DFT results

Q: What does r²SCAN give for TaLiTeO6 (space group #146)?
A: The mean atomic volume is 11 Å³/atom.

Q: What does HSE06 give for Pb5Te4Se (space group #139)?
A: The calculated E_g is 0.9 eV.

Q: What does r²SCAN give for Ir5Ca2Si4 (space group #69)?
A: The heat of formation is -0.9 eV/atom.

Task: estimate the r2SCAN with HSE06 band edges result for a Co-for-Zr substitution (Co_Zr) in monoclinic ZrO2.
Answer: emission FWHM at 300 K for electron capture in charge state -1 0.61 eV

Q: What does PBE0 give for hexagonal Na3P (space group #194)?
A: The calculated maximum gap around the Fermi energy is 1.760 eV and the calculated energy separation between the highest filled and lowest empty states is 1.760 eV.

Task: estimate the PBEsol result for PbTlTeBr (space group #160) (using the TlPbTeCl cell parameters).
Answer: lowest zone-center optical phonon frequency (negative if imaginary) 48.79 cm-1

Task: estimate the r²SCAN result for Cr7Nb6 (space group #166).
Answer: bulk modulus B 133 GPa

Q: What does r²SCAN give for SnTiMg2O6 (space group #146)?
A: The frequency of the most intense Raman mode is 571 cm-1, the percent of the area under the Raman spectrum due to the strongest band is 15, the scattering efficiency per unit path length and solid angle of the strongest Raman peak is 100 ×10⁻⁹ per cm per sr, the total Raman scattering efficiency is 670 ×10⁻⁹ per cm per sr and the average high-frequency dielectric constant ε_∞ is 4.29.

Task: estimate the RPA@PBEsol result for TiMo (space group Pm-3m) (remark: doubtful: it includes the strain energy of another functional's geometry).
Answer: mixing energy relative to Mo and Ti in the Im-3m structure -42.11 meV atom⁻¹

Q: What does N12 give for a 2D form of PtHf3Se8 (space group #12) (1-layer-thick film)?
A: The surface electron affinity χ is 4.5 eV.

Q: What does SevenNet-0 (machine-learned potential) give for Ni3In2Bi (space group P6/mmm)?
A: The mean atomic volume is 18 Å³/atom.

Q: What does r²SCAN give for Pb2P2S6 (space group P21/c)?
A: The bulk-to-shear modulus ratio is 2.15, the longitudinal wave velocity is 3.42 km/s, the transverse acoustic velocity is 1.83 km/s, the v_m is 2.05 km/s, the Debye temperature θ_D is 212 K and the minimum lattice thermal conductivity is 0.48 W m⁻¹ K⁻¹.

Task: estimate the r²SCAN result for SnCu6Sc12 (space group #204).
Answer: number of electrons per f.u. not assigned to any atom 0.86

Task: estimate the r²SCAN result for InAgSr (space group #44) ((001) in-plane biaxial strain of -2.25%, no out-of-plane cell relaxation) (remark: without LO-TO splitting).
Answer: highest phonon wavenumber at q = 0 (without LO–TO splitting) 147 cm-1

Q: What does MACE-MPA-0 (machine-learned potential) give for Co6RhPt3 (space group #156)?
A: The heat of formation is 0.0 eV/atom.

Q: What does derived from the RPA on formation and cohesion (on r2SCAN's orbitals) give for CaSn(BO3)2 (space group R-3)?
A: The E_form(RPA) normalised by the number of O atoms is -4.47 eV.

Q: What does HSE06 give for TlLi3Na2Br6 (space group #12)?
A: The calculated E_g is 3.6 eV.

Q: What does r²SCAN give for PtRh2Y4 (space group #166)?
A: The imaginary dielectric function ε_2 (interband only) at 3 eV is 8.7 and the imaginary dielectric function ε_2 (interband only) at 5 eV is 10.

Task: estimate the r²SCAN result for MgSr2 (space group #139).
Answer: CIE 1976 lightness 82, CIE 1976 a* coordinate 1, b* value 12 and chroma C* 12

Task: estimate the r²SCAN result for GaNiTi4N2 (space group #187).
Answer: heat of formation -1.2 eV/atom

Q: What does r2SCAN+rVV10 shifted to the HSE06 gap give for Sr5Na2Cl12 (space group #12)?
A: The direct absorption onset at α = 1 μm⁻¹ is 6.34 eV, the calculated energy difference ΔE (absorption onset minus band gap) is 0.26 eV, the direct absorption onset at α = 10 μm⁻¹ is 7.39 eV, the direct optical absorption coefficient α at λ = 589 nm is 0.00 per μm and the ideal solar conversion efficiency of a 0.5 micron thick PV cell without phonon-assisted absorption is 0.0 %.

Task: estimate the MS-PBEl result for the (010) surface of ScWO4 (space group Cmmm) (3.5 Å film).
Answer: density of states within about 0.2 eV of the Fermi energy 0.574 states/eV per atom

Task: estimate the r²SCAN result for BaH2TeO2F4 (space group #31).
Answer: magnitude of C_Q(H) 0.249 MHz, H NQR frequency ν_NQR (highest line) 0.192 MHz, main component V_zz of the EFG tensor at Te -40.8 ×10²¹ V/m², EFG asymmetry parameter η at the Te site 0.48, main component V_zz of the EFG tensor at O 10.8 ×10²¹ V/m² and EFG asymmetry parameter η at the O site 0.99

Q: What does r2SCAN+rVV10 give for C4H16I4N2O2Pb (space group #14)?
A: The main component V_zz of the EFG tensor at O is -17.3 ×10²¹ V/m², the EFG asymmetry parameter η at the O site is 0.83, the magnitude of C_Q(O) is 10.7 MHz and the O NQR frequency ν_NQR (highest line) is 2.90 MHz.

Q: What does r²SCAN give for CoSi2(110)/Si(110) interface with interstitial O (1.59×10¹⁴ atoms/cm²) (remark: the contact is strongly strained; an idealized interface; this method failed its lab check)?
A: The energy of segregation from the silicon interior to the interface is -0.07 eV, the interfacial segregation energy relative to bulk CoSi2 is -1.42 eV and the relative solute energy in bulk CoSi2 (solute in bulk Si taken as zero) is 1.35 eV.

Task: estimate the HSE06 result for UCeK2Te4 (space group #10).
Answer: calculated E_g 1.1 eV

Q: What does r²SCAN give for Mn2Ni3Co (space group #10) (using the CoNi3Al2 cell parameters)?
A: The lowest zone-center optical phonon frequency (negative if imaginary) is 117.9 cm-1.

Task: estimate the r²SCAN result for RhYGe3 (space group #107) (remark: metallic, and in good metals electrons carry most of the heat).
Answer: bulk-to-shear modulus ratio 2.73, longitudinal wave velocity 4.76 km/s, transverse acoustic velocity 2.36 km/s, v_m 2.65 km/s, Debye temperature θ_D 296 K and minimum lattice thermal conductivity 0.74 W m⁻¹ K⁻¹

Q: What does r2SCAN+rVV10 give for Bi2ZnCaNa2 (space group #26)?
A: The main component V_zz of the EFG tensor at Ca is 0.81 ×10²¹ V/m², the EFG asymmetry parameter η at the Ca site is 0.46, the magnitude of C_Q(Ca) is 0.800 MHz, the Ca NQR frequency ν_NQR (highest line) is 0.168 MHz, the main component V_zz of the EFG tensor at Zn is 2.32 ×10²¹ V/m² and the EFG asymmetry parameter η at the Zn site is 0.93.

Q: What does PBEsol give for AlScYIn (space group #216)?
A: The mean atomic volume is 22 Å³/atom.

Q: What does r²SCAN give for Nb2MoRu (space group P4/mmm)?
A: The elastic stiffness coefficient c13 is 143.8 GPa, the elastic stiffness coefficient c33 is 438.3 GPa, the elastic stiffness coefficient c44 is 82.69 GPa, the Voigt-Reuss-Hill Poisson ratio ν_VRH is 0.308, the longitudinal wave speed c_L in a polycrystal is 6.250 km/s and the isotropic aggregate V_S is 3.292 km/s.

Q: What does r²SCAN give for the (100) surface of TaTiGe2Sb2 (space group #99) (TaGeSb-terminated, with TiGeSb beneath)?
A: The work function φ is 4.4 eV.